Computed values

1. monoclinic InGaZnO4 in P2/m, pair made of nitrogen on the oxygen site and nitrogen on the oxygen site (N_O–N_O), an ordered alloy: HSE06 (remark: N_O–N_O(+3) may not be converged) complex binding energy (Fermi level in the middle of the gap, energy cost of separating the pair) 1.61 eV
2. rutile (TiO2), pair made of an interstitial hydrogen atom and magnesium on the titanium site (H_i–Mg_Ti): HSE06 (remark: sensitive to the host's soft mode) complex binding energy (Fermi level in the middle of the gap, energy cost of separating the pair) 0.09 eV, complex binding energy (Fermi level at the host's own trapped electron's level, energy cost of separating the pair) -0.03 eV, complex binding energy (neutral defects, energy cost of separating the pair) 2.74 eV
3. 4H-SiC in P6_3mc, pair made of vanadium on the silicon site and aluminum on the silicon site: HSE06 complex binding energy (Al_Si^{-1} + V_Si^{+1} -> (Al_Si-V_Si)^{0}, energy cost of separating the pair) 0.61 eV, complex binding energy (Al_Si^{-1} + V_Si^{0} -> (Al_Si-V_Si)^{-1}, energy cost of separating the pair) 0.14 eV, complex binding energy (Al_Si^{-1} + V_Si^{-1} -> (Al_Si-V_Si)^{-2}, energy cost of separating the pair) -0.47 eV
4. α-GaN, pair made of an interstitial fluorine atom and carbon on the nitrogen site (F_i–C_N): r2SCAN (remark: C_N–F_i(+1) can rearrange into a lower defect; the host may rearrange around C_N–F_i(+1); C_N–F_i can rearrange into a lower defect; F_i can rearrange into a lower defect) complex binding energy (C_N^{0} + F_i^{+1} -> (C_N-F_i)^{+1}, energy cost of separating the pair) 2.03 eV